PBEsol predicts that Mg2CdO3 [Immm] has a unit cell volume of 128.3 Å³, a number of formula units Z of 2 and a volume per atom of 10.69 Å³.
r2SCAN gives SnS [P1] a volume of the conventional unit cell (8 atoms) of 211.8 Å³.
r²SCAN+rVV10 gives Fr₂GeF₆ [Fm-3m, cubic] a volume of the conventional unit cell (36 atoms) of 742.3 Å³.
HSE06+D3 predicts that magnesium chloride bromide (MgBrCl) [P3m1, trigonal] has a unit cell volume of 70.38 Å³ and a number of atoms in the cell of 3.
PET-OMAD-S (machine-learned potential) predicts that InAl4P5 [R3m] has a unit cell volume (hexagonal axes) of 641.5 Å³ and a number of formula units Z of 3.
PBE gives ZrN [P63/mmc] a volume of the conventional unit cell (4 atoms) of 48.81 Å³.
r2SCAN predicts that Nb₃Mo₃AgAl [Pmm2, orthorhombic] has a unit cell volume of 132.1 Å³, a number of atoms in the cell of 8 and a volume per atom of 16.51 Å³.
HISS predicts that Nb3Ru4Ir [I4/mmm] has a volume of the conventional unit cell (Z = 2) of 240.7 Å³ and a volume per atom of 15.04 Å³.
PBE predicts that TaNbW₁₂ [Cmmm, orthorhombic] has a cell volume V of 458.3 Å³, a number of formula units Z of 2 and a volume per atom of 16.37 Å³.
r2SCAN gives anatase-type tin(IV) oxide a cell volume of 164.0 Å³, a number of formula units Z of 4 and a volume per atom of 13.67 Å³.
PBE gives Rb₂KAlF₆ [I4/m, tetragonal] a cell volume (20 atoms) of 344.0 Å³.
r2SCAN predicts that MgScTiS₄ [Imma, orthorhombic] has a unit cell volume (28 atoms) of 581.8 Å³.
PET-MAD-S 1.6 (machine-learned potential) gives bismuth orthophosphate (BiPO₄) [Cmcm, orthorhombic] a cell volume V (24 atoms) of 322.4 Å³ and a volume per atom of 13.43 Å³.
r2SCAN gives Ta₂NbW₅ [P-4m2, tetragonal] a volume of the conventional unit cell (Z = 1) of 132.1 Å³ and a volume per atom of 16.52 Å³.
PET-MAD-S 1.6 (machine-learned potential) predicts that PbGe₇ [Pmm2, orthorhombic] has a volume of the unit cell (8 atoms) of 201.4 Å³.
MACE-MPA-0 (machine-learned potential) predicts that PbHg₅S₂Se₄ [Cm, monoclinic] has a cell volume (24 atoms) of 747.3 Å³.
SevenNet-l3i5 (machine-learned potential) predicts that SrPtGa [P6₃/mmc, hexagonal] has a volume of the unit cell of 149.4 Å³ and a number of formula units Z of 2.
HSE06 gives La2SnGe [Pm] a unit cell volume of 117.8 Å³ and a number of atoms in the cell of 4.
r2SCAN gives Ag₂H₆As₂IBr [Pm, monoclinic] a volume of the conventional unit cell of 232.6 Å³ and a number of formula units Z of 1.
PBEsol gives LiZr2N3 [C2/m] a cell volume V of 276.2 Å³ and a number of formula units Z of 4.
PET-OMat-S (machine-learned potential) gives Sr₂Zn₂In₂Al₃Ga [C2, monoclinic] a unit cell volume (20 atoms) of 465.0 Å³.
r2SCAN predicts that LuZrOsZn [P4/nmm, tetragonal] has a unit-cell volume (Z = 2) of 149.8 Å³.
PBE+D3(BJ) gives WTiSe₂Te₂ [P-6m2, hexagonal] a conventional cell volume (Z = 1) of 134.7 Å³.
PBEsol gives cadmium monoxide (CdO) [Fm-3m, cubic] a unit-cell volume of 104.0 Å³ and a number of formula units Z of 4.